Calculations on a neutral Se vacancy in Ag2CdSiSe4 (space group I-42m) (Se-rich) with r²SCAN+rVV10 yield a defect formation energy (no ionic relaxation) of 3.45 eV and a change in net magnetisation of 0.0 μB.
With r2SCAN, we obtain for orthorhombic TiAgZn6 (space group Amm2) a volume per atom of 14.9 Å³ per atom.
With r²SCAN+rVV10, we obtain for monoclinic Li2Pb3Cl8 (space group C2/m) a formation energy relative to the convex hull of 86 meV per atom, a cohesive energy of 3.35 eV per atom, a theoretical density of 4.23 g/cm3 and an energy of formation including the spin-orbit interaction of -1.509 eV per atom.
Calculations on tetragonal Mn2NiSi (space group I-4m2) with r²SCAN + spin-orbit coupling yield a m_L(Ni) with spins along the c direction of 0.002 μB and an orbital moment of Ni for a-axis magnetisation of 0.000 μB.
With r2SCAN, we obtain for tetragonal Y2Cu2O2SeS (space group P4mm) a dE_g/dP of 51.6 meV/GPa, a calculated derivative of the band gap with respect to ln V of -4.79 eV, a calculated dE_g^dir/d ln V of -4.79 eV and a K of 92.8 GPa.
With r2SCAN, we obtain for tetragonal MgMnSe2 (space group P4/mmm) an electron eff. mass (ab plane) of 0.40 m₀ and an electron m* (∥ c) of 0.35 m₀.
With r2SCAN, we obtain for Ba6Bi2Te3O18 (space group Immm) an electron effective mass along a of 0.38 m₀, an effective electron mass in the b direction of 0.62 m₀ and an electron m* (∥ c) of 0.77 m₀.
Calculations on zircon DyVO4 with r2SCAN (remark: 4f levels left out) yield a formation energy relative to the convex hull of 0.0 meV per atom and a theoretical density of 5.79 g/cm3.
Calculations on tetragonal ZrCuAl5 (space group P4/mmm) with r2SCAN yield a ΔE_f of -0.30 eV per atom.
Calculations on a V_Se center in orthorhombic Ge4Se3S (space group Pmn21) (4b site (0.25, 0.27, 0.95), under growth conditions most favorable to the defect) with r²SCAN with HSE06 band edges (remark: further charges may be stable; By its imaginary polar vibration the perfect crystal would distort at 0 K, and these numbers are for the undistorted form) yield a formation energy in the +2 charge state with the Fermi level at the valence band maximum of 0.51 eV, a formation energy in the +1 charge state with the Fermi level at the valence band maximum of 0.87 eV and a formation energy in the 0 charge state with the Fermi level at the valence band maximum of 1.18 eV.
With r²SCAN+U, we obtain for monoclinic BiGaCrO5 (space group C2/c) a Bi 6s partial density of states at the Fermi level per eV per Bi atom of 0.064, a Bi 6p partial density of states at the Fermi level per eV per Bi atom of 0.020, a Ga 4s partial density of states at the Fermi level per eV per Ga atom of 0.003, a Ga 4p partial density of states at the Fermi level per eV per Ga atom of 0.012, a Cr 3d partial density of states at the Fermi level per eV per Cr atom of 0.53 and an O 2p partial density of states at the Fermi level per eV per O atom of 0.14.
With r2SCAN, we obtain for triclinic HfTiO4 (space group P1) a high-frequency dielectric constant of 5.36, a lattice contribution to the static dielectric constant of 30.1, a refractive index n of 2.32, a refractive index anisotropy (Δn) of 0.146, a sub-gap reflectivity R of 0.157 and an α_el of 9.50 Å³ per formula unit. In the lab, HfTiO4 (orthorhombic, Pbcn) shows a refractive index of 2.08 (film, at 550 nm, as deposited, XPS Hf:Ti 0.48:0.52).
Calculations on a Cl_S center (site 3 of 4) in trigonal HfZrS2Se2 (space group P3m1) (1 out of 12) with mBEEF (remark: doubtful: the moment doesn't fit the electron count, so bands are partly filled on this k-mesh) yield a total spin moment per cell of 0.625 μB and a largest atomic spin magnetic moment of 0.148 μB.
With PBEsol, we obtain for tetragonal Ga2Te5 (space group I4/m) (+3.6% [001]/[110] shear strain) (remark: doubtful) a mean electronic dielectric constant ε_∞ of 17.21 and a direction-averaged n(0) of 4.148.
Calculations on the (100) surface of Cu7GaSi2 (space group I4/mmm) (5.9 Å film) with HSE06 (remark: doubtful: it includes the strain energy of another functional's geometry) yield a surface energy σ of 1.12 J m⁻².
With r²SCAN + spin-orbit coupling, we obtain for orthorhombic Mn3Pd3Pt2 (space group Cmmm) an orbital moment of Pt for a-axis magnetisation of 0.007 μB.
With r2SCAN, we obtain for triclinic Sc7Al8TaF48 (space group P-1) (remark: the magnetic order is undecided) a magnetic moment of 0.03 μB per atom.
With optB86b-vdW, we obtain for cubic PdSbSe (space group P213) a theoretical density of 7.85 g/cm3, a formation energy with respect to competing phases of -69 meV per atom and a DOS(E_F) of 0.43 per eV per atom. Experiment gives PdSbSe (P213) a density of 8.09 g/cm³ (milotaite, calculated from X-ray cell).
Calculations on monoclinic Tl4BiCl7 (space group C2/m) with r²SCAN+rVV10 shifted to the HSE06 gap yield a refractive index in the long-wavelength limit of 2.14, a high-frequency dielectric constant of 4.58, a refractive index n (λ = 589 nm) of 2.26, a static electronic birefringence of 0.108, a birefringence Δn at 589 nm of 0.189 and a threshold energy for direct absorption of 1 per micrometer of 2.82 eV.
Calculations on triclinic C16H10FNOS (space group P-1) with r²SCAN+rVV10 yield a V_zz(F) of 27.1 ×10²¹ V/m² and an EFG asymmetry (F) of 0.21.
Calculations on TiVSn (space group I4/mmm) with r2SCAN yield a maximum local spin magnetic moment μ_spin within a sphere of 1.54 μB and an energy difference E_non-AM − E_AM between the most stable non-altermagnetic and altermagnetic orders of -0.2 meV per magnetic atom.
With r²SCAN with HSE06 band edges, we obtain for Eu on Sr's site in Li2SrGeS4 (space group I-42m) a (+1/0) thermodynamic transition level above the valence band edge of 0.76 eV and a (+1/0) thermodynamic transition level below the conduction band edge of 2.48 eV.
Calculations on the TaTe4(100)/monoclinic ZrO2(11-1) interface with r²SCAN+rVV10 with HSE06 band edges (remark: this method failed a lab check: a barrier's change between two metals on one substrate) yield a Schottky barrier to the conduction band of 2.74 eV and a Schottky barrier to the valence band of 2.47 eV.
Calculations on TaVO4 (space group C2/m) with r²SCAN+U yield a calculated minimum direct band gap of 1.66 eV and a calculated band gap including spin-orbit coupling of 1.62 eV.